{"formula": "YNi3Si3", "sg": "I4/mmm", "case": "Au substituting for Ni (5-fold site), 1 in 12", "xc": "rMS-RPBEl", "remark": "doubtful: it includes the strain energy of another functional's geometry", "substitution energy [eV]": 0.88}
{"formula": "Cs2RbAlH6", "sg": "Fm-3m", "xc": "r²SCAN", "formation energy [eV per atom]": -0.33}
{"formula": "ZnB₁₂O₂₄H₁₀", "sg": "P2₁/c", "case": "r2SCAN+rVV10 optimized structure", "xc": "LAK", "theoretical band gap [eV]": 6.28}
{"formula": "Co₂Nd₅O₁₂", "sg": "P1", "xc": "r2SCAN+U", "electron mass (at 13° from b) [m_e]": 20}
{"formula": "BaCa₂OsO₈", "sg": "P1̄", "xc": "r²SCAN", "energy above hull [meV/atom]": 29, "cohesive energy [eV/atom]": 5.18, "density [g/cm³]": 5.67, "formation energy with spin-orbit coupling [eV/atom]": -2.088}
{"formula": "silica", "case": "neutral vacant O site (VO), α-quartz, neutral charge state", "xc": "r²SCAN", "remark": "this method missed its lab check", "formation energy (against half a free O2 molecule) [eV]": 5.63}
{"formula": "SrPdSn2Ge", "sg": "I4mm", "xc": "r²SCAN", "mean interband ε2 from 800 to 2500 nm": 35}
{"formula": "TbPdTl", "sg": "P-62m", "xc": "r²SCAN", "plasma energy [eV]": 3.6, "root mean square Fermi speed [×10⁶ m/s]": 0.35, "coupling weighted logarithmic mean phonon energy [meV]": 8.6, "coupling weighted root mean square phonon energy [meV]": 10, "lambda times mean square phonon energy [meV²]": 72, "phonon energy below which half of lambda lies [meV]": 9.3}
{"formula": "IrSeBr", "sg": "Pmmn", "case": "at 2 GPa", "xc": "HSE06+D3(BJ)", "theoretical smallest direct gap [eV]": 0.676}
{"formula": "manganese silicon telluride", "sg": "P3̄1c", "xc": "r2SCAN+rVV10", "vibrational free energy (50 K) [meV/atom]": 26, "vibrational free energy (100 K) [meV/atom]": 20, "vibrational free energy (200 K) [meV/atom]": -5, "vibrational free energy (298 K) [meV/atom]": -41, "vibrational free energy (600 K) [meV/atom]": -195, "vibrational free energy (1000 K) [meV/atom]": -458}
{"formula": "tungsten digermanide", "sg": "Pnma", "case": "conduction electrons", "xc": "r2SCAN with spin–orbit coupling", "remark": "The undoped crystal's own electrons and holes change the coefficient by 10 μV/K or more up to 10²⁰ per cm³ at 300 K, up to 10²¹ at 600 K and up to 10²¹ at 900 K, and the second set's often at heavier doping and lower temperature too. Those values, of which some even have their sign reversed, hang on the overlap, and on giving electrons and holes the same relaxation time. HSE06 gives these bands no gap", "Seebeck coefficient at 300 K (doping 1e+21 per cm³) [μV/K]": -18}
{"formula": "Cu₂YMg", "sg": "Fm3̄m", "xc": "HSE", "lowest optical phonon at the zone centre (negative if imaginary) [cm⁻¹]": 74.43}
{"formula": "RbMnC₂O₆", "sg": "P1̄", "xc": "r2SCAN+U shifted to the HSE06 gap", "onset of direct absorption at 1 per μm [eV]": 3.09, "theoretical onset above band gap [eV]": 0.11, "onset of direct absorption at 10 per μm [eV]": 3.55, "direct absorption at 589 nm [per μm]": 0.00, "efficiency of an ideal solar cell 0.5 μm thick by direct absorption [%]": 2.6}
{"formula": "ordered PbS₀.₂₅Se₀.₅Te₀.₂₅", "sg": "F222", "xc": "HSE", "median energy of the optical transitions [eV]": 2.898}
{"formula": "ordered Rb₀.₅K₀.₅NaS", "sg": "P4mm", "case": "absolute temperature 300 K", "xc": "r2SCAN+rVV10", "median free path (heat carriers) [nm]": 14, "median speed (heat carriers) [km/s]": 2.1, "median lifetime (heat carriers) [ps]": 5.8}
{"formula": "YRaLiO₃", "sg": "Cmcm", "xc": "r²SCAN", "energy above hull [meV/atom]": 0.0, "cohesive energy [eV/atom]": 5.61, "density [g/cm³]": 6.72, "formation energy with spin-orbit coupling [eV/atom]": -2.994}
{"formula": "Ho3TaO7", "sg": "C2221", "xc": "r²SCAN", "mean on site force constant (Ho) [N/m]": 224, "mean on site force constant (Ta) [N/m]": 516, "mean on site force constant (O) [N/m]": 207}
{"formula": "Ac₂CN₃I", "sg": "Cmmm", "xc": "r²SCAN", "mean Bader charge (Ac) [e]": 2.09, "mean Bader charge (C) [e]": 1.72, "mean Bader charge (N) [e]": -1.73, "mean Bader charge (I) [e]": -0.73}
{"formula": "CoWTa₂", "sg": "Fm3̄m", "xc": "GGA-PBEsol", "lowest optical phonon at the zone centre (negative if imaginary) [cm⁻¹]": 153.7}
{"formula": "MgSrGe₂O₆", "sg": "C2/c", "xc": "r²SCAN", "elastic constant (C11) [GPa]": 184, "elastic constant (C12) [GPa]": 74.9, "elastic constant (C13) [GPa]": 68.3, "elastic constant (C22) [GPa]": 164, "elastic constant (C23) [GPa]": 65.3, "elastic constant (C33) [GPa]": 197}
{"formula": "BaAgP", "sg": "P63/mmc", "case": "(10-11) surface, ending in half a plane of Ba over Ag, from the bulk band edges", "xc": "r2SCAN+rVV10", "surface ionization energy [eV]": 2.27}
{"formula": "PdYGeSi", "sg": "Cmcm", "case": "+0.5% (010) biaxial strain", "xc": "MS0", "theoretical band gap [eV]": 0.00}
{"formula": "Au4AgBi", "sg": "C2/m", "xc": "GGA-PBEsol", "density of states within about 0.2 eV of the Fermi level [states/eV per atom]": 0.282}
{"formula": "tetragonal AlGaAs₂ (100) [zincblende (110)] grown on orthorhombic BaTiO₃ (010)", "xc": "r2SCAN+rVV10", "work of separation [J/m²]": 1.65, "shortest distance across [Å]": 1.81, "interface dipole [eV]": 1.82}